First-principles data

Ca2YNbO6 [C2/m] by DFT (r2SCAN) -> modulus of elasticity in shear 75.4 GPa, Young's modulus E 194 GPa, transverse contraction ratio 0.29, mass density 4.47 g/cm³, bulk modulus 152 GPa, Ranganathan–Ostoja-Starzewski anisotropy index 0.48
Ca3Mg7Zn4 [C2/m, monoclinic] by DFT (r2SCAN) -> modulus of elasticity in shear 14.9 GPa, Young's modulus E 39.6 GPa, transverse contraction ratio 0.33, mass density 2.81 g/cm³, bulk modulus 38.9 GPa, Ranganathan–Ostoja-Starzewski anisotropy index 5.8
Fe2CoPt [P4/mmm, tetragonal] by DFT (r2SCAN) -> modulus of elasticity in shear 85.0 GPa, Young's modulus E 224 GPa, transverse contraction ratio 0.32, mass density 12 g/cm³, bulk modulus 206 GPa, Ranganathan–Ostoja-Starzewski anisotropy index 1.6
MnFeAl4 [P4/mmm, tetragonal] by DFT (r2SCAN) -> modulus of elasticity in shear 91 GPa, Young's modulus E 215 GPa